Calculated properties

| Formula | Space group | Theory | Result |
|---|---|---|---|
| LaNbSn2 | I4/mmm, tetragonal | DFT (r2SCAN) | unit cell volume 433.1 Å³; number of formula units Z 4 |
| Ba2ClF3 | P4mm, tetragonal | r2SCAN+rVV10 | unit cell volume (Z = 1) 125.3 Å³ |
| Ti4TaSiGe6 | P2, monoclinic | PET-OMat-S (machine-learned potential) | unit cell volume 193.7 Å³; number of formula units Z 1 |
| FeCo4Ni2Pd | Pm, monoclinic | DFT (r2SCAN) | unit cell volume 91.72 Å³; number of atoms in the cell 8; volume per atom 11.47 Å³ |
| ZnCd2Te3 | P3m1 | PET-OMat-S (machine-learned potential) | unit cell volume 408.6 Å³; number of formula units Z 2 |
| Tl2PtSe2 | Pbam, orthorhombic | r2SCAN+rVV10 | unit cell volume 257.1 Å³; number of formula units Z 2; volume per atom 25.71 Å³ |
| Zr3TiO8 | Pm-3m, cubic | AM05 | unit cell volume (12 atoms) 125.3 Å³ |
| SnO2 | Ama2, orthorhombic | DFT-PBEsol | unit cell volume (Z = 8) 535.6 Å³ |
| LiAuF6 | R-3, rhombohedral | DFT (r2SCAN) | unit cell volume (hexagonal axes) 291.1 Å³; number of formula units Z 3 |
| Nb4SiBi2 | I4/mcm, tetragonal | PET-OMat-S (machine-learned potential) | unit cell volume 568.4 Å³; number of atoms in the cell 28; volume per atom 20.30 Å³ |
| InGaAsSb | Pmm2, orthorhombic | PBEsol+D3(BJ) | unit cell volume (4 atoms) 110.0 Å³ |
| Nb6CuAsP | P-6, hexagonal | DFT (r2SCAN) | unit cell volume (Z = 1) 148.4 Å³ |
| K2Pb2O3 | I213, cubic | r2SCAN+rVV10 | unit cell volume (28 atoms) 581.8 Å³; volume per atom 20.78 Å³ |
| ScZrTi2N4 | R-3m | DFT (r2SCAN) | unit cell volume (hexagonal axes) 253.0 Å³; number of atoms in the cell 24 |
| CdGeN2 | I-42d, tetragonal | PET-OMAD-S (machine-learned potential) | unit cell volume (Z = 4) 208.0 Å³ |
| Tl2PbVO4 | P21/m, monoclinic | r2SCAN+U | unit cell volume (16 atoms) 347.8 Å³ |
| NbP | P-6m2 | PET-OMat-S (machine-learned potential) | unit cell volume (Z = 1) 32.42 Å³ |
| NiBe2B2 | Pmmn, orthorhombic | DFT-PBE | unit cell volume (Z = 2) 84.50 Å³ |
| SrCa2Cl6 | C2/c, monoclinic | DFT (r2SCAN) | unit cell volume (Z = 4) 943.9 Å³ |
| BiTi6S13Cl | P1, triclinic | HSE06+D3 | unit cell volume (Z = 1) 403.8 Å³; volume per atom 19.23 Å³ |
| Zn5Se3Te2 | R3m, rhombohedral | PET-OMat-S+D3(BJ) (machine-learned potential) | unit cell volume (hexagonal axes, 30 atoms) 745.3 Å³ |
| MgCd3S2Te2 | Cm | DFT (r2SCAN) | unit cell volume 467.3 Å³; number of formula units Z 2 |
| Mg3Rh3PtBi | R-3m, rhombohedral | DFT (r2SCAN) | unit cell volume (hexagonal axes) 382.3 Å³; number of formula units Z 3 |
| cubic PbZrO3 | Pm-3m | DFT (r2SCAN) | unit cell volume 72.07 Å³; number of atoms in the cell 5 |
| Cr3Mo8N12 | P-31m, trigonal | DFT (r2SCAN) | unit cell volume (Z = 1) 223.3 Å³ |
| ScMgZr6 | Amm2 | DFT (r2SCAN) | unit cell volume 373.3 Å³; number of atoms in the cell 16 |
| AlYO3 | P3m1, trigonal | DFT (LDA) | unit cell volume (5 atoms) 57.02 Å³ |
| HfCuSn | Pnma, orthorhombic | SevenNet-0 (machine-learned potential) | unit cell volume (Z = 4) 222.7 Å³ |
| LaZrCo2Ge2 | P-3m1 | hybrid DFT (HSE06) | unit cell volume 109.4 Å³; number of formula units Z 1; volume per atom 18.23 Å³ |
| MgHfPd2Sb2 | I-42d, tetragonal | DFT (r2SCAN) | unit cell volume (24 atoms) 505.4 Å³ |
| Bi2Mg7Be16Te23 | P1 | HSEsol | unit cell volume 1228 Å³; number of formula units Z 1 |
| Ba2Ca8ZnCd | I4/mmm, tetragonal | MACE-MPA-0 (machine-learned potential) | unit cell volume 962.3 Å³; number of formula units Z 2 |